Simulation summary

crystal, space group, method, result
monoclinic FeP2O7, "Cc, No. 9", r²SCAN+U, conduction-band density-of-states effective mass 13 m_0; effective density of states in the conduction band at 300 K 1.2e+21 cm^-3; spacing of the two lowest conduction bands in the spin channel of the CBM 0.00 eV; effective mass of a hole (m*h) 7.4 m_0; hole DOS mass mdh 8.4 m_0; Nv at 300 K 6.1e+20 cm^-3
rhombohedral K3Y3HfSe8, "R-3m, No. 166", r²SCAN+rVV10, conduction-band density-of-states effective mass 0.69 m_0; effective density of states in the conduction band at 300 K 1.4e+19 cm^-3; energy difference between the first and second conduction bands 0.19 eV; effective mass of a hole (m*h) 0.70 m_0; hole DOS mass mdh 1.6 m_0; Nv at 300 K 5.1e+19 cm^-3
monoclinic RbPb2P5O15, "Pc, No. 7", DFT (r2SCAN), conduction-band density-of-states effective mass 1.2 m_0; effective density of states in the conduction band at 300 K 3.5e+19 cm^-3; energy difference between the first and second conduction bands 0.53 eV; effective mass of a hole (m*h) 3.8 m_0; hole DOS mass mdh 4.4 m_0; Nv at 300 K 2.3e+20 cm^-3
tetragonal Cd5OS4, "I-4m2, No. 119", DFT (r2SCAN), conduction-band density-of-states effective mass 0.15 m_0; effective density of states in the conduction band at 300 K 1.4e+18 cm^-3; energy difference between the first and second conduction bands 1.94 eV; effective mass of a hole (m*h) 1.6 m_0; hole DOS mass mdh 4.2 m_0; Nv at 300 K 2.2e+20 cm^-3